Computed values

[r2SCAN+U] BaMnF4 (Cmc21): unit cell volume = 382.3 Å³, number of formula units Z = 4
[PBE] cubic PdHf2 (Fm-3m): unit cell volume (Z = 4) = 268.9 Å³
[PBE] mullite-type BiMn2O5: unit cell volume (Z = 4) = 377.3 Å³
[PBEsol] orthorhombic Ga4NAs2Sb (Pmm2): unit cell volume (Z = 1) = 165.2 Å³
[PBE] Ag3Pd (Pm-3m): unit cell volume = 68.39 Å³, number of atoms in the cell = 4
[HSE06] monoclinic Ta2Nb7 (C2/m): unit cell volume = 322.3 Å³, number of atoms in the cell = 18
[LDA] MnP-type PdSi (Pnma): unit cell volume (8 atoms) = 114.4 Å³
[PET-OMat-S (machine-learned potential)] Hf5Al4 (P63/mcm): unit cell volume = 348.7 Å³, number of atoms in the cell = 18